DFT results

## Hf10Pt3B17 in #63
r²SCAN results
total magnetization per formula unit: 0.00 μB

## MgHgCd2Se4 in #121
r²SCAN+rVV10 results
net moment per formula unit: 0.00 μB

## NiPd3O6 in #71
r²SCAN+U results
remark: the magnetic order is undecided
magnetic moment: 1.01 μB/formula unit

## TlCaI3 in R-3
r²SCAN+rVV10 results
magnetic moment: 0.00 μB per formula unit

## BaCaMgTe3 in #62
r²SCAN results
magnetic moment: 0.00 μB/formula unit

## (C3H10N)(BF4) in #11
r²SCAN+rVV10 results
total magnetization per formula unit: 0.00 μB

## La2CrNiO6 in #225
r²SCAN+rVV10 results
remark: another spin order may be lower
magnetic moment: 4.0 μB per formula unit

## Ag6Mo2O9 in #166
r²SCAN results
net magnetic moment: 0.00 μB per formula unit